DFT results

cubic Ti$_3$TaC$_4$ [No. 221] by WC -> mean atomic volume 10 Å3/atom
KLiAg2Cl6 [P1] by r2SCAN+rVV10 -> intensity reflection coefficient at 450 nm 13 %, intensity reflection coefficient at 550 nm 23 %, intensity reflection coefficient at 633 nm 29 %, intensity reflection coefficient at 650 nm 30 %
monoclinic SnNa$_4$O$_3$(11$\bar{1}$) surface [No. 9] by r2SCAN (remark: may be polar) -> γ$_{surf}$ 0.6 J/m^2
rhombohedral AuBiO$_2$ [No. 166] by HSE06 -> computed band gap 1.6 eV
hexagonal AsSb [No. 194] by r2SCAN+D3(BJ) -> ΔH$_f$ 0.2 eV atom⁻¹
hexagonal chromium arsenide [No. 194] by r2SCAN -> ΔH$_f$ -0.4 eV atom⁻¹
monoclinic monocalcium aluminate [No. 11], -1.6% isotropic strain within the (001) plane by r2SCAN+rVV10 -> computed band gap 5.4 eV
rutile TiO2 [P42/mnm], Ag on Ti's site by HSE06 -> (3-/2-) CTL above the VBM 1.86 eV, (3-/2-) CTL below the CBM 1.54 eV
rhombohedral SnIn$_2$ZnO$_6$ [No. 146] by r2SCAN -> stiffness matrix element C$_{11}$ 293 GPa, stiffness matrix element C$_{12}$ 152 GPa, stiffness matrix element C$_{13}$ 104 GPa, stiffness matrix element C$_{33}$ 221 GPa, stiffness matrix element C$_{44}$ 53.8 GPa, stiffness matrix element C$_{14}$ 15.7 GPa
rhombohedral MoLu$_6$O$_{12}$ [No. 148] by HSE06+BSE (remark: doubtful) -> exciton binding energy (lowest direct state) 0.914 eV, photon energy of the first optically allowed exciton resonance 3.126 eV, index of refraction n at a wavelength of 589 nm accounting for electron-hole attraction 2.188
Sr2ZnSi3 [Fmmm] by r2SCAN -> plasma frequency ω$_p$ 3.20 eV, rms Fermi velocity ⟨v_F²⟩^(1/2) 4.70 ×10⁵ m/s, product of electrical resistivity ρ and carrier mean free path λ 24.1 ×10⁻¹⁶ Ω m², minimum plasma energy ħω_p 2.15 eV, ħω_p (max) 3.75 eV, ρ × λ (best axis) 18.8 ×10⁻¹⁶ Ω m²
silver gallium sulfide (101) (I$\bar{4}$2d)/copper indium sulfide (101) (I$\bar{4}$2d) stack by r2SCAN+rVV10 with dielectric-dependent hybrid r2SCAN band edges (remark: not checked against measurements) -> valence band lineup (AgGaS$_2$ measured from CuInS$_2$) -0.84 eV, conduction band lineup (AgGaS$_2$ measured from CuInS$_2$) 0.66 eV